Simulation summary

Formula; Symmetry; System; Method; Remark; Result
rock-salt AgF; Fm-3m; -; DFT (r2SCAN); has imaginary modes; most imaginary phonon frequency -20 cm-1
Ca5GeBr12; No. 12; -; r²SCAN+SOC; -; "valence spin splitting 0.00 meV; valence spin splitting coefficient α 0.00 eV Å; conduction spin splitting 0.00 meV; conduction spin splitting coefficient α 0.00 eV Å"
CdYbNa2Sb2; No. 26; -; r²SCAN+SOC; "The undoped crystal's own electrons and holes change the coefficient by 10 μV/K or more up to 10²¹ per cm³ at 300 K, up to 10²¹ at 600 K and up to 10²¹ at 900 K, and the second set's often at heavier doping and lower temperature too. Those values, of which some even have their sign reversed, hang on the overlap, and on giving electrons and holes the same relaxation time. r2SCAN can close a real gap. HSE06 gives these bands a gap of 0.68 eV; The holes are so heavy that they may hop rather than move in bands, which the calculation assumes"; "undoped Seebeck coefficient (c, 300 K) -120 μV/K; undoped Seebeck coefficient (c, 600 K) -109 μV/K; undoped Seebeck coefficient (c, 900 K) -101 μV/K"
BiAg3S4; No. 121; -; HISS; doubtful; theoretical smallest direct gap 0.810 eV
cubic yttrium sesquioxide; No. 206; O_i–Ge_Y pair; hybrid DFT (HSE06); -; "binding energy (positive if they attract) (Ge_Y(+1) + O_i(+1) → Ge_Y–O_i(+2)) 0.38 eV; binding energy (positive if they attract) (Ge_Y(+1) + O_i(0) → Ge_Y–O_i(+1)) 0.50 eV; binding energy (positive if they attract) (Ge_Y(-1) + O_i(-2) → Ge_Y–O_i(-3)) -0.21 eV"
SnMgCu2Te4; No. 82; point defect V_Cu, 2c site (0, 0.5, 0.25), most favorable growth conditions for this defect; r²SCAN+rVV10 with HSE06 band edges; -; formation energy with Fermi level in mid gap 0.32 eV
Al3ZnIr4; No. 166; -; DFT (r2SCAN); -; "mean Bader basin volume (Ir) 21.4 Å³; mean Bader basin volume (Zn) 9.3 Å³; mean Bader basin volume (Al) 4.2 Å³"
TaScPtO6; No. 102; -; DFT (r2SCAN); -; "mean on site force constant (Pt) 657 N/m; mean on site force constant (Sc) 231 N/m; mean on site force constant (Ta) 441 N/m; mean on site force constant (O) 241 N/m"
MoSrF5; No. 15; -; hybrid DFT (HSE06); -; sizes of the largest moments within atomic spheres (Mo) 1.69 μB
silver tantalate; No. 167; -; DFT (r2SCAN); "has imaginary modes; without LO-TO splitting"; highest zone-center phonon 927 cm-1
ScInB2O6; No. 148; -; DFT (r2SCAN); -; formation energy -2.8 eV/atom
FeSrN3; No. 63; -; DFT (r2SCAN); has imaginary modes; most imaginary phonon frequency -114 cm-1